Simulation summary

compound & symmetry & system & functional & remark & result \\
\hline
CaRuF$_{5}$ & C2/c & - & r2SCAN & - & occupation n_4d per Ru atom 6.0; ruthenium 4d band centre (filled states only, valence band top at zero) -2.52 eV; occupation n_2p per F atom 5.7; fluorine 2p band centre (filled states only, valence band top at zero) -5.61 eV \\
TlTmSe$_{2}$ & R$\bar{3}$m & evaluated at temperature T = 600 K & r²SCAN+rVV10 & - & lattice thermal conductivity (k$_{L}$) 0.75 W m-1 K-1; lattice thermal conductivity κ$_{l}$ in the absence of isotopic disorder 0.75 W m-1 K-1; lattice thermal conductivity κ$_{L}$ for 100 nm grains 0.64 W m-1 K-1; thermal diffusivity due to phonons 0.50 mm²/s; C$_{V}$/V 1.49 MJ/(m³ K); C$_{v}$-weighted anharmonic phonon linewidth as % of frequency 6.9 \\
KRh$_{2}$SbP & I4mm & - & r2SCAN & - & 4d-projected local density of states at the Fermi level per eV per rhodium atom 0.28; 5s-projected local density of states at the Fermi level per eV per antimony atom 0.004; 5p-projected local density of states at the Fermi level per eV per antimony atom 0.42; 3p-projected local density of states at the Fermi level per eV per phosphorus atom 0.24 \\
Sn$_{2}$PtTe$_{6}$ & P$\bar{3}$m1 & - & r²SCAN+rVV10 & - & minimum optical phonon frequency ω$_{min}$ at the Γ point (imaginary modes negative) 19.00 cm^-1 \\
Ca2ScRuO6 (calcium scandium ruthenium oxide) & P21/c & - & r2SCAN & - & C$_{44}$ 95.6 GPa; C$_{55}$ 80.0 GPa; C$_{66}$ 104 GPa; C$_{15}$ -2.4 GPa; C$_{25}$ 1.5 GPa; C$_{35}$ -1.3 GPa \\
ordered Mg$_{0.5}$Zn$_{0.5}$Te & P$\bar{4}$m2 & Co replacing Mg (Co$_\text{Mg}$), in the growth limit that most favours this defect & r²SCAN+rVV10 with HSE06 band edges & further charges may be stable & defect formation energy at mid-gap 0.43 eV \\
C2/m NbAs2(20-1) on I4/mmm Li2CN2(100) & - & - & r²SCAN+rVV10 & this method failed a lab check: work of separation & ideal work of separation 0.490 J/m^2 \\
ordered Mg$_{0.75}$Cd$_{0.25}$O & C2/m & - & LDA & - & volume 10.2 Å3/atom \\